1. ordered GaAs0.25P0.75 (P-43m, #215), conduction electrons: r2SCAN + SOC largest ratio of power factor to scattering time at 300 K 21 ×10¹⁰ W/(m K² s), largest ratio of power factor to scattering time at 600 K 73 ×10¹⁰ W/(m K² s), largest ratio of power factor to scattering time at 900 K 140 ×10¹⁰ W/(m K² s)
2. copper tantalum fluoride CuTaF6 (R-3, #148), p-type carriers: r2SCAN + SOC (remark: The undoped crystal's own electrons and holes change the coefficient by 10 μV/K or more up to 10¹⁹ per cm³ at 900 K, and the second set's often at heavier doping and lower temperature too. Those values hang on the gap, and on giving electrons and holes the same relaxation time. r2SCAN usually makes a gap too narrow. HSE06 gives these bands a gap of 2.69 eV; The holes are so heavy that they may hop rather than move in bands, which the calculation assumes) largest ratio of power factor to scattering time at 300 K 27 ×10¹⁰ W/(m K² s), largest ratio of power factor to scattering time at 600 K 22 ×10¹⁰ W/(m K² s), largest ratio of power factor to scattering time at 900 K 18 ×10¹⁰ W/(m K² s)
3. wurtzite InP (P63mc), holes: r2SCAN + SOC largest ratio of power factor to scattering time at 300 K 7.0 ×10¹⁰ W/(m K² s), largest ratio of power factor to scattering time at 600 K 24 ×10¹⁰ W/(m K² s), largest ratio of power factor to scattering time at 900 K 47 ×10¹⁰ W/(m K² s)
4. calcium copper scandium telluride CaCuScTe3 (P2_1/m, #11), p-type carriers: HSE06 + SOC largest ratio of power factor to scattering time at 300 K 5.7 ×10¹⁰ W/(m K² s), largest ratio of power factor to scattering time at 600 K 16 ×10¹⁰ W/(m K² s), largest ratio of power factor to scattering time at 900 K 25 ×10¹⁰ W/(m K² s)
5. Au3ScO6 (P-1), electrons: r2SCAN + SOC (remark: The undoped crystal's own electrons and holes change the coefficient by 10 μV/K or more up to 10¹⁸ per cm³ at 900 K, and the second set's often at heavier doping and lower temperature too. Those values hang on the gap, and on giving electrons and holes the same relaxation time. r2SCAN usually makes a gap too narrow. HSE06 gives these bands a gap of 2.52 eV) largest ratio of power factor to scattering time at 300 K 24 ×10¹⁰ W/(m K² s), largest ratio of power factor to scattering time at 600 K 44 ×10¹⁰ W/(m K² s), largest ratio of power factor to scattering time at 900 K 56 ×10¹⁰ W/(m K² s)
6. scandium titanium tantalum oxide ScTiTaO6 (P4_2nm, #102), p-type carriers: HSE06 + SOC largest ratio of power factor to scattering time at 300 K 6.0 ×10¹⁰ W/(m K² s), largest ratio of power factor to scattering time at 600 K 15 ×10¹⁰ W/(m K² s), largest ratio of power factor to scattering time at 900 K 26 ×10¹⁰ W/(m K² s)
7. Ba2ZnF6 (I4/mmm), holes: r2SCAN + SOC largest ratio of power factor to scattering time at 300 K 26 ×10¹⁰ W/(m K² s), largest ratio of power factor to scattering time at 600 K 34 ×10¹⁰ W/(m K² s), largest ratio of power factor to scattering time at 900 K 39 ×10¹⁰ W/(m K² s)
8. beta-CdC2O4, conduction electrons: r2SCAN + SOC largest ratio of power factor to scattering time at 300 K 15 ×10¹⁰ W/(m K² s), largest ratio of power factor to scattering time at 600 K 27 ×10¹⁰ W/(m K² s), largest ratio of power factor to scattering time at 900 K 30 ×10¹⁰ W/(m K² s)
9. sodium silicide NaSi (C2/c, #15), p-type carriers: r2SCAN + SOC largest ratio of power factor to scattering time at 300 K 16 ×10¹⁰ W/(m K² s), largest ratio of power factor to scattering time at 600 K 35 ×10¹⁰ W/(m K² s), largest ratio of power factor to scattering time at 900 K 46 ×10¹⁰ W/(m K² s)
10. BaTi6O13 (P-1), holes: HSE06 + SOC largest ratio of power factor to scattering time at 300 K 5.3 ×10¹⁰ W/(m K² s), largest ratio of power factor to scattering time at 600 K 9.3 ×10¹⁰ W/(m K² s), largest ratio of power factor to scattering time at 900 K 11 ×10¹⁰ W/(m K² s)
11. Nowotny–Juza LiZnAs, conduction electrons: HSE06 + SOC (PF/τ)_max (900 K, abs(S) ≥ 100 μV/K) 44 ×10¹⁰ W/(m K² s)